## Ca2PF in Pmmn, +3% biaxial strain in the (001) plane
PBEsol+D3 results
lowest q = 0 optical phonon frequency ν$_{opt}$ (minus sign if imaginary): 93.23 cm^-1

## In3AlP4 in I-42m
HSE06 results
lowest q = 0 optical phonon frequency ν$_{opt}$ (minus sign if imaginary): 79.74 cm^-1

## GeSiC in Imm2
PET-OMAD-S (machine-learned potential) results
lowest q = 0 optical phonon frequency ν$_{opt}$ (minus sign if imaginary): 151.1 cm^-1

## tetragonal PbTiO3 in P4mm, -1% biaxial strain in the (110) plane
PBEsol results
lowest q = 0 optical phonon frequency ν$_{opt}$ (minus sign if imaginary): 90.27 cm^-1
Tr(κ$_{L}$)/3 at 300 K: 5.000 W/m-K
κ$_{L}$ perpendicular to c at 300 K: 5.680 W/m-K
c-axis phonon thermal conductivity κ$_{ph}$ at T = 300 K: 3.639 W/m-K
mean κ$_{lat}$ of the monoisotopic crystal at T = 300 K: 5.011 W/m-K
expt.: unstrained PbTiO3 (P4mm): thermal conductivity 2 W/(m K) (single crystal)